Task: estimate the PBEsol result for NaBS2 in P2_1/c, no. 14.
Answer: cell volume 398.4 Å³ and number of formula units Z 4